First-principles data

SrCuO2 [Cmcm] / PET-OMAD-S (machine-learned potential) / conventional cell volume (16 atoms) 224.5 Å³
1T-MnSe2 [No. 164] / DFT (LDA) / conventional cell volume 53.51 Å³ / number of formula units Z 1
Pt8Ga [I4/mmm] / DFT-PBEsol / conventional cell volume (18 atoms) 268.0 Å³ / volume per atom 14.89 Å³
monoclinic Er(NO3)3 [No. 14] / r2SCAN+rVV10 / conventional cell volume (Z = 4) 617.2 Å³
Ir4GeSi [R-3m] / DFT-PBEsol / conventional cell volume (hexagonal axes, 18 atoms) 271.6 Å³
trigonal Zn6SSe4Te [No. 156] / MACE-MPA-0 (machine-learned potential) / conventional cell volume (Z = 1) 289.5 Å³
monoclinic WMoTe4 [No. 11] / rVV10 / conventional cell volume 323.0 Å³ / number of formula units Z 2
MgIr2Ge2 [P4/nmm] / DFT-r2SCAN / conventional cell volume (Z = 2) 169.8 Å³
TlSe-type InGaTe2 [No. 140] / DFT-PBEsol / conventional cell volume (16 atoms) 456.0 Å³ / volume per atom 28.50 Å³
orthorhombic CuMnSn2Te5 [No. 36] / r2SCAN+rVV10 / conventional cell volume 1011 Å³ / number of atoms in the cell 36 / volume per atom 28.08 Å³
BaLa2Se4 [I-42d] / DFT-r2SCAN / conventional cell volume (28 atoms) 807.0 Å³ / volume per atom 28.82 Å³
cubic K2PaWO6 [No. 225] / DFT-r2SCAN / conventional cell volume (40 atoms) 572.0 Å³
Al3GaO6 [Cm] / PET-OMAD-S+D3(BJ) (machine-learned potential) / conventional cell volume 190.2 Å³ / number of atoms in the cell 20 / volume per atom 9.511 Å³
rhombohedral GeBiSbTe4 [No. 160] / DFT (LDA) / conventional cell volume (hexagonal axes) 638.4 Å³ / number of formula units Z 3 / volume per atom 30.40 Å³
tetragonal RbTlRe2O8 [No. 82] / r2SCAN+rVV10 / conventional cell volume (Z = 2) 426.7 Å³
tetragonal Y4Al2O [No. 139] / DFT-r2SCAN / conventional cell volume 337.5 Å³ / number of formula units Z 2 / volume per atom 24.11 Å³
ZrGeO4 [I41/a] / PET-OMat-S (machine-learned potential) / conventional cell volume 258.1 Å³ / number of atoms in the cell 24 / volume per atom 10.75 Å³
orthorhombic IrGe [No. 62] / DFT-r2SCAN / conventional cell volume 125.2 Å³ / number of formula units Z 4
hexagonal Cs3V3C2O12 [No. 189] / PBE+U / conventional cell volume (Z = 1) 284.8 Å³
monoclinic Fe3PtNi2 [No. 12] / DFT-PBE / conventional cell volume (Z = 2) 146.8 Å³
tetragonal CsKTe [No. 131] / DFT-r2SCAN / conventional cell volume 323.4 Å³ / number of atoms in the cell 6
orthorhombic Ti4PtNiAl6 [No. 44] / DFT-PBEsol / conventional cell volume 356.9 Å³ / number of atoms in the cell 24
HfRuP [P-62m] / DFT-r2SCAN / conventional cell volume 134.0 Å³ / number of formula units Z 3 / volume per atom 14.88 Å³
monoclinic In3Al2GaN5As [No. 8] / DFT-PBEsol / conventional cell volume 351.4 Å³ / number of formula units Z 2